r2SCAN+U+rVV10 run on Rb6Mn3Br14 (P3, no. 143) finished: total spin moment = 13.00 μB/formula unit
DFT-r2SCAN run on Ac2O3 (Pnma, no. 62) finished: total spin moment = 0.00 μB/formula unit
DFT-PBEsol run on KAgReBr6 (P312, no. 149) (remark: another spin order may be lower) finished: total spin moment = 3.00 μB/formula unit
DFT-PBE run on YTiO3 (R3c, no. 161) finished: total spin moment = 1.0 μB/formula unit
DFT-HSE06 run on CoPt3Cu4 (C2, no. 5) (remark: another spin order may be lower) finished: total spin moment = 2.80 μB/formula unit
WC run on PdCoAu6 (I4/mmm, no. 139) (remark: another spin order may be lower) finished: total spin moment = 2.00 μB/formula unit
r2SCAN+rVV10 run on U2OSe2 (P212121) finished: total spin moment = 0.00 μB/formula unit
DFT-r2SCAN run on Ca4PdO6 (R-3c) finished: total spin moment = 0.00 μB/formula unit
DFT-r2SCAN run on Na2FeCrS4 (P2/c, no. 13) finished: total spin moment = 0.00 μB/formula unit
DFT-HSE06 run on GdO (R3m, no. 160) finished: total spin moment = 0.00 μB/formula unit
DFT-r2SCAN run on Li5CoIr3 (P-62m, no. 189) (remark: the magnetic order is undecided) finished: total spin moment = 2.44 μB/formula unit
DFT-HSE06 run on LiPrGe (P-62m, no. 189) (remark: another spin order may be lower) finished: total spin moment = 2.00 μB/formula unit
r2SCAN+rVV10 run on D03 Fe3Ga finished: total spin moment = 7.64 μB/formula unit
DFT-r2SCAN run on MnSi2 (P4/mmm, no. 123) (remark: other calculations of this phase find no net moment) finished: total spin moment = 0.79 μB/formula unit
r2SCAN+rVV10 run on K2CdPuS4 (P2/m, no. 10) finished: total spin moment = 4.0 μB/formula unit
DFT-PBEsol run on Mg6B14O26(SO4) (R3, no. 146) finished: total spin moment = 0.00 μB/formula unit
DFT-r2SCAN run on HfSb (P63/mmc) finished: total spin moment = 0.00 μB/formula unit
DFT-r2SCAN run on TiCoNiGe (F-43m) finished: total spin moment = 0.00 μB/formula unit
DFT-r2SCAN run on Sr2MgH6 (P-3m1, no. 164) finished: total spin moment = 0.00 μB/formula unit
DFT-r2SCAN run on Ca5Zn2N (Pnma, no. 62) finished: total spin moment = 0.00 μB/formula unit
DFT-r2SCAN run on Hf6Co7Ga16 (Fm-3m, no. 225) finished: total spin moment = 4.20 μB/formula unit
DFT-r2SCAN run on Sc2HfCo3 (P4/mmm) finished: total spin moment = 1.31 μB/formula unit
DFT-r2SCAN run on Ti3Ta2B6 (Cmmm) finished: total spin moment = 0.00 μB/formula unit
DFT-HSE06 run on RbZn2InO4 (R-3m, no. 166) finished: total spin moment = 0.00 μB/formula unit